Q: What does r2SCAN give for 3R-ScCuO2 (at 600 K)?
A: The phonon thermal conductivity (κph) is 9.7 W/(m·K), the κ_lat without phonon-isotope scattering is 9.7 W/(m·K), the lattice thermal conductivity κL for 100 nm grains is 6.7 W/(m·K), the lattice thermal diffusivity is 3.2 mm²/s, the CV/V is 3.04 MJ/(m³ K) and the anharmonic phonon linewidth as a percentage of phonon frequency (weighted by heat capacity) is 4.4.

Task: estimate the r2SCAN+rVV10 result for CrP2Se6 in R3 (at 300 K) (remark: metallic, and in good metals electrons carry most of the heat; the lattice part leaves out scattering by electrons, so may be too high).
Answer: phonon thermal conductivity (κph) 3.3 W/(m·K), κ_lat without phonon-isotope scattering 3.3 W/(m·K), lattice thermal conductivity κL for 100 nm grains 2.1 W/(m·K), lattice thermal diffusivity 2.1 mm²/s, CV/V 1.56 MJ/(m³ K) and anharmonic phonon linewidth as a percentage of phonon frequency (weighted by heat capacity) 1.3

Task: estimate the r2SCAN result for Mg2VO7P in Cm (at 300 K).
Answer: phonon thermal conductivity (κph) 2.9 W/(m·K), κ_lat without phonon-isotope scattering 2.9 W/(m·K), lattice thermal conductivity κL for 100 nm grains 2.4 W/(m·K), lattice thermal diffusivity 1.1 mm²/s, CV/V 2.49 MJ/(m³ K) and anharmonic phonon linewidth as a percentage of phonon frequency (weighted by heat capacity) 4.3

Task: estimate the r2SCAN result for AlRhZrMg in F-43m (at 300 K).
Answer: phonon thermal conductivity (κph) 7.6 W/(m·K), κ_lat without phonon-isotope scattering 7.7 W/(m·K), lattice thermal conductivity κL for 100 nm grains 5.4 W/(m·K), lattice thermal diffusivity 3.4 mm²/s, CV/V 2.26 MJ/(m³ K) and anharmonic phonon linewidth as a percentage of phonon frequency (weighted by heat capacity) 1.0

Task: estimate the r2SCAN result for ZnCuLaP2 in P3m1 (at 600 K).
Answer: phonon thermal conductivity (κph) 2.3 W/(m·K), κ_lat without phonon-isotope scattering 2.3 W/(m·K), lattice thermal conductivity κL for 100 nm grains 1.9 W/(m·K), lattice thermal diffusivity 1.1 mm²/s, CV/V 2.10 MJ/(m³ K) and anharmonic phonon linewidth as a percentage of phonon frequency (weighted by heat capacity) 4.4

Q: What does r2SCAN give for InSbS4 in Imma (at 600 K)?
A: The lattice thermal conductivity along the a axis is 2.8 W/(m·K), the lattice contribution to the b-axis thermal conductivity is 2.3 W/(m·K) and the lattice thermal conductivity along [001] is 2.1 W/(m·K).

Task: estimate the r2SCAN+U result for Al3FeSr2O8 in P21 (at 600 K).
Answer: lattice thermal conductivity along the a axis 1.6 W/(m·K), lattice contribution to the b-axis thermal conductivity 1.5 W/(m·K) and lattice thermal conductivity along [001] 1.6 W/(m·K)

Task: estimate the r2SCAN+rVV10 result for AuF2 in Cmce (at 300 K).
Answer: phonon thermal conductivity (κph) 3.5 W/(m·K), κ_lat without phonon-isotope scattering 3.5 W/(m·K), lattice thermal conductivity κL for 100 nm grains 3.1 W/(m·K), lattice thermal diffusivity 1.4 mm²/s, CV/V 2.52 MJ/(m³ K) and anharmonic phonon linewidth as a percentage of phonon frequency (weighted by heat capacity) 5.8

Task: estimate the r2SCAN result for UBaO4 in Pbcm (at 300 K).
Answer: lattice thermal conductivity along the a axis 2.0 W/(m·K), lattice contribution to the b-axis thermal conductivity 3.2 W/(m·K) and lattice thermal conductivity along [001] 3.1 W/(m·K)

Q: What does r2SCAN give for HfO2 in Pmn21 (at 300 K)?
A: The lattice thermal conductivity along the a axis is 15 W/(m·K), the lattice contribution to the b-axis thermal conductivity is 10 W/(m·K) and the lattice thermal conductivity along [001] is 15 W/(m·K).
Experimentally, HfO2 (monoclinic, P21/c) has a thermal conductivity of 1.67 W/(m K) (311 K). Experimentally, HfO2 (phase not stated) has a thermal conductivity of 1.73 W/(m K) (ceramic, density 9.0 g/cm3).

Task: estimate the r2SCAN+U result for PdNiO3 in R-3 (at 300 K).
Answer: lattice thermal conductivity along the a axis 28 W/(m·K), lattice contribution to the b-axis thermal conductivity 28 W/(m·K) and lattice thermal conductivity along [001] 20 W/(m·K)

Q: What does r2SCAN give for V5Te4 in C2/m (at 600 K)?
A: The lattice thermal conductivity along the a axis is 2.0 W/(m·K), the lattice contribution to the b-axis thermal conductivity is 5.3 W/(m·K) and the lattice thermal conductivity along [001] is 2.1 W/(m·K).